Task: estimate the r²SCAN result for interstitial Ag in BaTi3Nb4O17 [Cmcm].
Answer: ΔV_rel(Ag_i) 6.9 Å³ and change in total magnetization of the cell upon insertion of one Ag atom 0.97 μB